Computed values

| Crystal | Space group | Theory | Result |
|---|---|---|---|
| LuAlH5F | I4mm | PBEsol+D3(BJ) | cell volume 215.2 Å³; number of formula units Z 2; volume per atom 13.45 Å³ |
| Ti3Sn12OsO32 (titanium tin osmium oxide) | Fmmm | r²SCANh | cell volume 2225 Å³; number of atoms in the cell 192; volume per atom 11.59 Å³ |
| Rb2AgCu2Cl6 (rubidium silver copper chloride) | C2/m | r²SCAN+rVV10 | cell volume (22 atoms) 575.3 Å³ |
| WOs8Pd intermetallic | Amm2 | PBE | cell volume (20 atoms) 289.8 Å³ |
| Na2Pb7 intermetallic | P-3m1 | r2SCAN | cell volume (9 atoms) 301.9 Å³ |
| 4H-Ge | P63/mmc | r2SCAN | cell volume (8 atoms) 182.9 Å³; volume per atom 22.87 Å³ |
| CaCo2O4 | Pmmn | PBEsol | cell volume 294.6 Å³; number of formula units Z 4 |
| SiTe2 | Ibam | rev-vdW-DF2 | cell volume (Z = 4) 403.0 Å³ |
| Mn2Ni intermetallic | P4/nmm | MACE-MPA-0 (machine-learned potential) | cell volume (Z = 2) 68.07 Å³ |
| Rb4TiPtH12 (rubidium titanium platinum hydride) | P-3m1 | PET-MAD-S 1.6+D3(BJ) (machine-learned potential) | cell volume 274.7 Å³; number of formula units Z 1; volume per atom 15.26 Å³ |
| AgS (silver sulfide) | C2/c | SevenNet-l3i5 (machine-learned potential) | cell volume 170.6 Å³; number of formula units Z 4 |
| B6O | R-3m | optPBE-vdW | cell volume (hexagonal axes) 311.9 Å³; number of formula units Z 6 |
| Pb5SnSe6 | P4/mmm | PBEsol | cell volume 336.4 Å³; number of formula units Z 1; volume per atom 28.03 Å³ |
| GeSiAs2O | Cc | PBEsol | cell volume 407.6 Å³; number of formula units Z 4 |
| Mn2ZrGe2 (manganese zirconium germanide) | I4/mmm | PET-OMat-S (machine-learned potential) | cell volume 156.0 Å³; number of formula units Z 2 |
| Ba3As2P | P-62m | PET-OMAD-S+D3(BJ) (machine-learned potential) | cell volume 387.6 Å³; number of formula units Z 2 |